{"compound": "TiPtCuAl", "space_group": "F-43m", "method": "DFT (r2SCAN)", "minimum platinum–aluminum bond distance d_min [Å]": 2.65, "minimum titanium–copper bond distance d_min [Å]": 2.65, "minimum titanium–platinum bond distance d_min [Å]": 2.65}
{"compound": "PtNi5", "space_group": "P-6m2", "method": "DFT (r2SCAN)", "volume per atom [A^3/atom]": 12}
{"compound": "B2AsP", "space_group": "I-42d", "method": "Boltzmann equation in r2SCAN", "off-diagonal share of the lattice thermal conductivity at 300 K from r2SCAN Boltzmann transport [%]": 0.09, "lattice thermal conductivity anisotropy ratio κ_max/κ_min at 300 K (BTE, r2SCAN)": 1.00, "κ_lat along the lowest-conductivity axis (T = 300 K, BTE, r²SCAN) [W/(m·K)]": 262.92, "mean fractional phonon linewidth at T = 300 K from r²SCAN Boltzmann transport calculations [%]": 0.12, "average lattice thermal conductivity at 300 K (r2SCAN) [W/(m·K)]": 263.0}
{"compound": "a-HfSiO4", "system": "Mn_Si", "method": "hybrid DFT (HSE06)", "remark": "this method failed its lab check; a learned potential made the glass", "std. dev. of the +1/0 charge transition level (above VBM, over sites) [eV]": 0.39, "std. dev. of the 0/-1 charge transition level (above VBM, over sites) [eV]": 0.60, "std. dev. of the -1/-2 charge transition level (above VBM, over sites) [eV]": 0.65}
{"compound": "ZrAsTe", "space_group": "Immm", "system": "(011) surface", "method": "r2SCAN+rVV10", "WF [eV]": 5.1}
{"compound": "CaIn2P2 (10-12) (P6_3/mmc)/Y2S3 (10-1) (P2_1/m) stack", "method": "r2SCAN+rVV10 with HSE06 band edges", "valence band offset of CaIn2P2 with respect to Y2S3 [eV]": 1.58, "conduction band offset of CaIn2P2 with respect to Y2S3 [eV]": 0.38}
{"compound": "Na3La2PuS6", "space_group": "C2/m", "method": "r2SCAN+rVV10", "electron effective mass along b [m0]": 10, "electron effective mass along an axis tilted 4 degrees from [10−1] [m0]": 34}
{"compound": "HgAl2SiAs4", "space_group": "Pmn21", "system": "temperature: 300, grain: 50", "method": "Boltzmann equation in the hybrid HSE06", "orientationally averaged κ_ph at T = 300 K from the BTE with HSE06 force constants [W/(m·K)]": 6.32, "lowest directional lattice thermal conductivity at 300 K from the Boltzmann transport equation with HSE06 [W/(m·K)]": 5.36, "max-to-min anisotropy ratio of the phonon thermal conductivity at 300 K from HSE06 BTE calculations": 1.28, "HSE06 mean relative line width of the phonon modes at 300 K from the Peierls-Boltzmann equation [%]": 0.78, "coherence (tunnelling) conductivity normalised to total κ_L at 300 K (HSE06 + BTE) [%]": 1.65, "average lattice thermal conductivity at 300 K for a grain size of 50 nm (HSE06) [W/(m·K)]": 2.3}